DFT results

UHgBr3 (R-3, rhombohedral) by r²SCAN+rVV10 -> net magnetic moment 3.0 μB per formula unit
Bi3AuCu (P21/m, monoclinic) by r²SCAN+rVV10 -> net magnetic moment 0.00 μB per formula unit
AuPdTe4 (P-3m1, trigonal) by r2SCAN meta-GGA -> net magnetic moment 0.00 μB per formula unit
CrVMnO4 (C2/c, monoclinic) by PBE+U -> net magnetic moment 0.00 μB per formula unit